Rb4LiPu3O12 [Fmm2, #42] was studied in r²SCAN, where its conventional cell volume (80 atoms) equals 1275 Å³ and its volume per atom equals 15.94 Å³. Within r2SCAN+rVV10, PdCu4 [I4/m, #87] is found to have a conventional cell volume of 120.5 Å³, a number of formula units Z of 2 and a volume per atom of 12.05 Å³. KScN2I2 [P4/mbm, #127] was studied in PBEsol, where its conventional cell volume (Z = 2) equals 355.9 Å³. layered lithium cobaltate [R-3m, #166] was studied in PBE, where its conventional cell volume (hexagonal axes) equals 99.21 Å³ and its number of atoms in the cell equals 12. Within BLYP, ordered Cd0.75Zn0.25S [P-4m2, #115] is found to have a conventional cell volume of 210.3 Å³ and a number of atoms in the cell of 8. Within HSE06, K5AgO2Po [P4/mmm] is found to have a conventional cell volume of 278.0 Å³ and a number of atoms in the cell of 9. Within r²SCAN, Gd6MnPo2 [P-62m] is found to have a conventional cell volume of 270.4 Å³ and a number of formula units Z of 1. LiGaSTe [Cc, #9] was studied in BLYP, where its conventional cell volume (Z = 4) equals 426.3 Å³.